Calculated properties

GGA-PBEsol run on V2SeS (P-6m2, #187) finished: cell volume V = 55.47 Å³, number of formula units Z = 1
rev-vdW-DF2 run on Cu2AlGaS4 (I-4) finished: cell volume V (16 atoms) = 301.8 Å³, volume per atom = 18.86 Å³
r2SCAN+rVV10 run on Ag2PbIrBr8 (P2/m) finished: cell volume V (Z = 1) = 335.5 Å³
r²SCAN run on AlGaNiO4 (P4122, #91) finished: cell volume V = 269.1 Å³, number of formula units Z = 4, volume per atom = 9.610 Å³
SevenNet-l3i5 (machine-learned potential) run on Mg2SnGe5O8 (Pm) finished: cell volume V = 223.7 Å³, number of formula units Z = 1, volume per atom = 13.98 Å³
PET-OMAD-S (machine-learned potential) run on Sc4ZrN5 (I4/m) finished: cell volume V (Z = 2) = 224.9 Å³
GGA-PBEsol run on CoCu4Al7 (Cmm2) finished: cell volume V = 330.1 Å³, number of atoms in the cell = 24
PW91 run on Bi2Pt2ScY (P-4m2, #115) finished: cell volume V (6 atoms) = 147.0 Å³, volume per atom = 24.50 Å³
r2SCAN+rVV10 run on Cr2InBS6 (C2/m, #12) finished: cell volume V (Z = 4) = 751.2 Å³
LDA run on Bi2Ba3 (P-3m1, #164) finished: cell volume V (5 atoms) = 217.0 Å³, volume per atom = 43.40 Å³
r²SCAN run on HfPd8Al2 (Immm) finished: cell volume V (22 atoms) = 339.0 Å³
GGA-PBEsol run on CdUO4 (R-3m, #166) finished: cell volume V (hexagonal axes) = 223.5 Å³, number of atoms in the cell = 18
LDA run on SnCdS (P3m1, #156) finished: cell volume V = 66.01 Å³, number of formula units Z = 1
r2SCANh run on TiSr16Ge15O48 (Fm-3m, #225) finished: cell volume V = 3501 Å³, number of atoms in the cell = 320, volume per atom = 10.94 Å³
GGA-PBEsol run on Ga5SbAs4 (I-4, #82) finished: cell volume V = 474.7 Å³, number of formula units Z = 2
LDA run on Ge2Ga2Te5 (P-3m1) finished: cell volume V (9 atoms) = 231.7 Å³
GGA-PBEsol run on Hf2Au3 (P4/nmm) finished: cell volume V (10 atoms) = 183.2 Å³
r2SCAN+rVV10 run on BiSn3Sr3 (Cmcm, #63) finished: cell volume V (Z = 4) = 947.2 Å³
r²SCAN run on pyrochlore Ta2Cd2O7 finished: cell volume V = 1122 Å³, number of formula units Z = 8, volume per atom = 12.75 Å³
r²SCAN run on Cu2KRbTe2 (P-3m1, #164) finished: cell volume V = 178.7 Å³, number of atoms in the cell = 6
r²SCAN run on GaNi4Mn (C2/m, #12) finished: cell volume V = 136.2 Å³, number of atoms in the cell = 12
GGA-PBEsol run on Cd3Zn5S2Se4Te2 (Cm, #8) finished: cell volume V (32 atoms) = 800.8 Å³
r²SCAN run on Ho5Li3S8 (R-3m, #166) finished: cell volume V (hexagonal axes) = 961.9 Å³, number of formula units Z = 3
r2SCAN+D3(BJ) run on CaH2 (Fm-3m, #225) finished: cell volume V = 155.9 Å³, number of atoms in the cell = 12